With DFT-r2SCAN, we obtain for Na₄Pu₃S₈Sb in R3̄m, rhombohedral a distance to the next valence band of its spin of 0.00 eV and a distance to the valence top of the other spin of 0.86 eV.